Calculated properties

With r2SCAN+rVV10, we obtain for Li3Sb(OH)6F2 (space group C2/m, #12) a unit cell volume of 285.8 Å³ and a number of atoms in the cell of 36.

Calculations on Sc3Y2GaN6 (space group R3, #146) with DFT (PBEsol) yield a unit cell volume (hexagonal axes) of 507.0 Å³ and a number of atoms in the cell of 36.

With r2SCAN+rVV10, we obtain for Tl3SbS3 (space group R3m, #160) a cell volume V (hexagonal axes) of 580.6 Å³ and a number of atoms in the cell of 21.

Calculations on TaNb2ReS8 (space group P2/m, #10) with r2SCAN+D3(BJ) yield a cell volume V of 229.2 Å³, a number of formula units Z of 1 and a volume per atom of 19.10 Å³.

With PET-OMat-S (machine-learned potential), we obtain for V2Zn5Pt (space group C222, #21) a cell volume of 232.0 Å³ and a number of formula units Z of 2.

With DFT (r2SCAN), we obtain for Sr3NTe (space group Pm-3m, #221) a cell volume of 140.4 Å³, a number of formula units Z of 1 and a volume per atom of 28.08 Å³.

Calculations on AlB2-type LuB2 with SevenNet-0 (machine-learned potential) yield a unit cell volume of 33.88 Å³ and a number of atoms in the cell of 3.

Calculations on LuFeBC (space group Pmc21, #26) with DFT (r2SCAN) yield a cell volume of 97.84 Å³ and a number of atoms in the cell of 8.

Calculations on Bi5Se8 (space group R-3m, #166) with r2SCAN+rVV10 yield a cell volume (hexagonal axes) of 1124 Å³, a number of formula units Z of 3 and a volume per atom of 28.82 Å³.

Calculations on ThSnS3 (space group P21/m, #11) with DFT (r2SCAN) yield a volume of the conventional unit cell of 253.7 Å³ and a number of atoms in the cell of 10.

Calculations on V (space group Im-3m, #229) with DFT (LDA) yield a unit cell volume of 25.05 Å³ and a number of atoms in the cell of 2.

Calculations on Sr2Bi2O7 (space group C2/m, #12) with DFT (r2SCAN) yield a cell volume V of 429.7 Å³ and a number of formula units Z of 2.

Calculations on CsCl-type MgRh with DFT (r2SCAN) yield a cell volume V of 29.52 Å³, a number of atoms in the cell of 2 and a volume per atom of 14.76 Å³.

With DFT (PBEsol), we obtain for Mn4AlC2As (space group P-6m2, #187) a unit-cell volume of 85.71 Å³, a number of formula units Z of 1 and a volume per atom of 10.71 Å³.

With DFT (PBEsol), we obtain for ZrPtSi2 (space group Pmn21, #31) a volume of the unit cell (Z = 2) of 123.4 Å³.

With PBE+U, we obtain for La3VO6 (space group Cmc21) a unit-cell volume (40 atoms) of 650.8 Å³.

With hybrid DFT (HSE06), we obtain for Rb2CsNbO4 (space group I-42m, #121) a volume of the conventional unit cell (Z = 2) of 404.8 Å³.

With MACE-MPA-0 (machine-learned potential), we obtain for NaLaTi2O6 (space group P4/mmm, #123) a cell volume (10 atoms) of 119.6 Å³ and a volume per atom of 11.96 Å³.

With TM, we obtain for CsHg2InTe4 (space group I222, #23) a volume of the conventional unit cell of 622.5 Å³ and a number of formula units Z of 2.

With PET-OMat-S (machine-learned potential), we obtain for HfSnS2Se2 (space group C2, #5) a unit cell volume (Z = 2) of 395.2 Å³ and a volume per atom of 32.93 Å³.

With r2SCAN+D3, we obtain for BaOsN (space group P4/mmm, #123) a unit cell volume of 64.44 Å³, a number of atoms in the cell of 3 and a volume per atom of 21.48 Å³.

Calculations on WSeTe (space group P-6m2, #187) with PBE+D3(BJ) yield a cell volume (6 atoms) of 131.8 Å³.

With GFN1-xTB (tight binding), we obtain for SnGe5Si2 (space group Pmm2, #25) a conventional cell volume of 196.5 Å³ and a number of formula units Z of 1.

With DFT (PBE), we obtain for Ho2Ti2Mn4Si7 (space group I4/mmm) a cell volume V (Z = 4) of 888.6 Å³.